Computed values

tetragonal Ti3Co2Al (P4/mmm)
functional: r2SCAN+SOC
spin magnetization: 0.38 T

monoclinic La3Rh4Sn2 (C2/m)
functional: DFT-r2SCAN
tin electric field gradient (Vzz): 12.5 ×10²¹ V/m²
EFG asymmetry parameter η at the Sn site: 0.22

orthorhombic C5H5NOS (Pna21)
functional: r2SCAN+rVV10
number of 2p electrons per carbon atom in filled states: 2.7
mean energy of the filled carbon 2p states measured from the valence band edge: -4.82 eV
number of 1s electrons per hydrogen atom in filled states: 0.7
mean energy of the filled hydrogen 1s states measured from the valence band edge: -5.10 eV
number of 2p electrons per oxygen atom in filled states: 4.6
mean energy of the filled oxygen 2p states measured from the valence band edge: -3.05 eV

trigonal ZrSn2O6 (P-31m), hole transport
functional: HSE06+SOC
Seebeck coefficient (1e+18 cm⁻³ doping, 300 K): 722 μV/K
Seebeck coefficient (1e+19 cm⁻³ doping, 300 K): 524 μV/K
Seebeck coefficient (1e+20 cm⁻³ doping, 300 K): 328 μV/K
Seebeck coefficient (1e+21 cm⁻³ doping, 300 K): 156 μV/K

orthorhombic FeWO3F2 (Cmcm)
functional: r2SCAN+U shifted to the HSE06 gap
theoretical E_onset − Eg: 0.92 eV
optical absorption edge at 10 μm⁻¹ (direct transitions only): 4.81 eV
direct contribution to the absorption coefficient at 589 nm: 0.00 per μm
ideal solar cell efficiency for a 0.5 μm thick absorber with direct absorption only: 4.0 %

BaMoCoP2 (I-4m2)
functional: DFT-r2SCAN
log-log slope of magnetic moment versus volume: 0.96
modulus of hydrostatic compression: 84.1 GPa

rhombohedral LaCo3 (R-3m)
functional: DFT-r2SCAN
mean interband ε″ (800–2500 nm): 30

C (Fd-3m), interstitial Cu
functional: r2SCAN with HSE06 band edges
no. of unpaired electrons for defect charge +1: 0.00
no. of unpaired electrons for defect charge 0: 1

wurtzite ZnO (P63mc), Al on Zn's site next to a vacancy of O
functional: DFT-r2SCAN
lowest total energy found for defects 3.23 Å apart minus that of the nearest pair in the +3 charge state: -0.30 eV
lowest total energy found for defects 3.79 Å apart minus that of the nearest pair in the +3 charge state: -0.43 eV
lowest total energy found for defects 4.57 Å apart minus that of the nearest pair in the +3 charge state: -0.46 eV

tetragonal Cr3B2(201) slab (P4/mbm), terminated by B over Cr
functional: DFT-r2SCAN
on-site magnetic moment μ of the outermost Cr atoms: 1.85 μB

spinel CaY2S4
functional: DFT-HSE06
theoretical bandgap: 3.53 eV

tetragonal Ir5Cu (P4/mmm)
functional: EV93
DOS near EF (about ±0.2 eV): 0.963 states/eV per atom

Mg2ZrIr (F-43m)
functional: DFT-r2SCAN
magnetic polarization J: 0.050 T
spin polarization at the Fermi level: 2 %

orthorhombic BaCa2IrO5 (Immm)
functional: DFT-r2SCAN
reflectance at a wavelength of 450 nm: 14 %
reflectance at a wavelength of 550 nm: 11 %
reflectance at a wavelength of 633 nm: 25 %
reflectance at a wavelength of 650 nm: 30 %

monoclinic Sr3Au2In4 (C2/m)
functional: DFT-r2SCAN
stiffness matrix element C46: -3.3 GPa

chalcopyrite magnesium silicon diphosphide (I-42d), Al_Si defect, in the growth that favours it most
functional: r2SCAN with HSE06 band edges
remark: further charges may be stable
formation energy (EF = Eg/2): 0.75 eV

tetragonal ZrSiS(001) on top of rhombohedral GeTe(11-20)
functional: r2SCAN+rVV10
remark: this method failed a lab check: work of separation
work of separation: 0.349 J/m2

rhombohedral InB3As4 (R3m), at 10 GPa
functional: DFT-r2SCAN
volume per atom: 15.2 Å³ per atom

orthorhombic InGaPSb (Pmm2)
functional: PET-OMat-S (machine-learned potential)
ΔEf: -0.15 eV/atom

hexagonal ScAl3C3(0001) slab (P63/mmc), terminated by a half-occupied layer of Sc over C
functional: DFT-r2SCAN
specific surface energy: 2.58 J/m2

cubic MgIrSn (F-43m)
functional: DFT-r2SCAN
reflectance at a wavelength of 450 nm: 55 %
reflectance at a wavelength of 550 nm: 59 %
reflectance at a wavelength of 633 nm: 64 %
reflectance at a wavelength of 650 nm: 65 %

FeCo2 (P-3m1)
functional: DFT-r2SCAN
first-neighbor distance r(Fe–Co): 2.44 Å
nearest-neighbour spacing d(Co–Co): 2.45 Å

Pd8Al2S (C2/m)
functional: DFT-r2SCAN
B0: 157 GPa

monoclinic Ge3As2P (C2/m)
functional: r2SCAN+SOC
remark: The undoped crystal's own electrons and holes change the coefficient by 10 μV/K or more up to 10¹⁸ per cm³ at 600 K and up to 10¹⁹ at 900 K, and the second set's often at heavier doping and lower temperature too. Those values hang on the gap, and on giving electrons and holes the same relaxation time. r2SCAN usually makes a gap too narrow. HSE06 gives these bands a gap of 0.98 eV
largest principal value of the undoped σ/τ tensor at 600 K: 0.018 ×10¹⁸ per Ω m s
largest principal value of the undoped σ/τ tensor at 900 K: 0.29 ×10¹⁸ per Ω m s
second-largest eigenvalue of the σ/τ tensor at zero doping and 600 K: 0.011 ×10¹⁸ per Ω m s
second-largest eigenvalue of the σ/τ tensor at zero doping and 900 K: 0.21 ×10¹⁸ per Ω m s
σ/τ (no doping, third principal direction, T = 600 K): 0.0081 ×10¹⁸ per Ω m s
σ/τ (no doping, third principal direction, T = 900 K): 0.12 ×10¹⁸ per Ω m s